Simulation summary

formula	space group	system	functional	remark	result
K2SnSbH	P21/m	-	r²SCAN+rVV10	-	effective mass of electrons 0.20 m₀
Ba<sub>3</sub>Ho<sub>2</sub>WO<sub>9</sub>	P-3m1	-	HSE	4f levels left out	computed E<sub>g</sub> (direct) 3.94 eV; computed band-gap energy (incl. SOC) 3.78 eV; computed SOC-corrected minimum direct gap 3.85 eV
YPd<sub>4</sub>Au<sub>3</sub>O<sub>12</sub>	Im-3	-	r²SCAN	-	free-carrier plasma frequency 3.29 eV; r.m.s. Fermi speed 3.31 ×10⁵ m/s; ρλ 15.7 ×10⁻¹⁶ Ω m²
CuMn<sub>2</sub>InSe<sub>4</sub>	I-42m	neutral copper antisite on the selenium site, 32-atom cell, from the pure elements	r²SCAN	doubtful: it includes the strain energy of another functional's geometry	ΔE<sub>f</sub> 3.21 eV